GGA-PBEsol run on CdMgTe2 (space group P-4m2) finished: cell volume = 134.3 Å³, number of atoms in the cell = 4